rhombohedral LiRhO2(10-14) with a delafossite PtCoO2(01-12) overlayer
functional: r²SCAN+rVV10 with HSE06 band edges
remark: this method failed a lab check: a barrier's change between two metals on one substrate
Schottky barrier height for electrons: 1.91 eV
Schottky barrier height for holes: 1.47 eV

tetragonal Ba2ZrO4(001) with an orthorhombic HfSi(110) overlayer
functional: r²SCAN+rVV10 with HSE06 band edges
remark: this method failed a lab check: a barrier's change between two metals on one substrate
Schottky barrier height for electrons: 0.81 eV
Schottky barrier height for holes: 3.80 eV

Zr2Si/Si(001), with Li segregation
functional: r²SCAN with HSE06 band edges
remark: this method failed its lab check
Schottky barrier height for electrons: 0.34 eV
Schottky barrier height for holes: 0.78 eV

ErSi/c-BN(001)
functional: r²SCAN with HSE06 band edges
remark: this method failed its lab check; 4f levels left out
Schottky barrier height for electrons: 3.47 eV
Schottky barrier height for holes: 2.31 eV

triclinic HfZrO4(101) [baddeleyite (-101)] with a γ′-Cu3Al(100) overlayer
functional: r²SCAN+rVV10 with HSE06 band edges
remark: this method failed a lab check: a barrier's change between two metals on one substrate
Schottky barrier height for electrons: 1.51 eV
Schottky barrier height for holes: 3.86 eV

cubic GaP(110) with a cubic RuAl(100) overlayer
functional: r²SCAN+rVV10 with HSE06 band edges
remark: this method failed a lab check: a barrier's change between two metals on one substrate
Schottky barrier height for electrons: 1.75 eV
Schottky barrier height for holes: 0.460 eV

Zr in place of Ni at the interface of NiSi2(111) on Si(111), type A, 1.95×10¹⁴ per cm²
functional: DFT-HSE06
remark: another sort of site lies lower; an idealized interface; the same calculation in r2SCAN failed its lab check
n-type SBH: 0.27 eV
Schottky barrier height for holes: 0.88 eV

Y3Si5(0001)/Si(111), H interstitial at the interface, areal density 1.3 × 10¹⁴ cm⁻²
functional: DFT-r2SCAN
remark: an idealized interface; this method failed its lab check
n-type SBH: 0.09 eV
Schottky barrier height for holes: 0.69 eV